First-principles data

crystal & space group & theory & remark & ΔE$_{f}$ [eV per atom] & expt. \\
\hline
Ni$_{7}$O$_{12}$Sb & Cm & PBE+U & - & -0.98 & - \\
Al$_{2}$As$_{3}$GaSi$_{4}$ & R3m & r2SCANh & - & -0.32 & - \\
hexagonal elpasolite Cs$_{2}$F$_{6}$GaNa & - & r²SCAN & - & -3.07 & - \\
FePO4 & Cmcm & r2SCAN+U & - & -2.19 & FePO4 (heterosite, Pnma): formation enthalpy = -299.6 kcal/mol \\
vanadium tantalum selenide (VTa$_{2}$Se$_{4}$) & C2/m & PET-OMat-S (machine-learned potential) & - & -0.73 & - \\
As$_{2}$HfP$_{2}$Ti$_{3}$ & P3m1 & PBEsol & - & -1.21 & - \\
scandium hafnium phosphide (ScHf$_{4}$P$_{5}$) & R$\bar{3}$m & r²SCAN & - & -1.45 & - \\
magnesium lead selenide (MgPb$_{4}$Se$_{5}$) & R$\bar{3}$m & MACE-MPA-0 (machine-learned potential) & - & -0.68 & - \\
ordered Hf$_{0.5}$Ti$_{0.5}$Fe$_{2}$ & P$\bar{3}$m1 & r²SCAN & - & -0.23 & - \\
Ga2TeSe4 & C2/m & SCAN & doubtful: it includes the strain energy of another functional's geometry & -0.46 & - \\
La$_{3}$Mg$_{2}$O$_{9}$Sb & P2$_{1}$/c & r²SCAN & - & -3.11 & - \\
Fe-Co-Sn compound FeCo$_{2}$Sn$_{3}$ & Cmmm & PBEsol & - & -0.08 & - \\